FrAlHBr3 in P21/c was studied in r²SCAN+rVV10, harmonic, at constant volume, where its harmonic heat capacity at 298 K by r2SCAN equals 126.6 J/(mol K).